First-principles data

Formula; Space group; Method; Result
AlFeOsTi; No. 216; OFR2; "unit cell volume 210.4 Å³; number of atoms in the cell 16"
KRb2BiF6; R3; vdW-DF-cx; "unit cell volume (hexagonal axes) 630.9 Å³; number of formula units Z 3"
Sc7Lu2Cl11; No. 38; r²SCAN; "unit cell volume 1091 Å³; number of formula units Z 2"
Ba4AsP11; No. 1; TM; "unit cell volume 396.5 Å³; number of atoms in the cell 16"